Task: estimate the r2SCAN+U+rVV10 result for Br1 Cl4 Co1 Ga1 [P1̄].
Answer: Br 4p-band center vs. VBM (occupied states) -1.71 eV, n(Cl 3p) per atom summed over filled states 5.4 and Cl 3p-band center vs. VBM (occupied states) -2.25 eV

Q: What does r²SCAN give for the 99Ru Mössbauer spectrum of Fe1 Nb6 Ru5 [C2/m]?
A: The average isomer shift relative to Ru metal is 0.05 mm/s.

Q: What does r²SCAN give for Ac3 In1 O6 [Cmc2₁]?
A: The shortest In–O bond length is 2.04 Å and the shortest Ac–O bond length is 2.45 Å.

Task: estimate the r2SCAN + spin-orbit coupling result for holes in Cu2 S3 Se1 Si1 Zn1 [Cm].
Answer: maximum S²σ/τ at 300 K 19 ×10¹⁰ W/(m K² s), maximum S²σ/τ at 600 K 48 ×10¹⁰ W/(m K² s) and maximum S²σ/τ at 900 K 66 ×10¹⁰ W/(m K² s)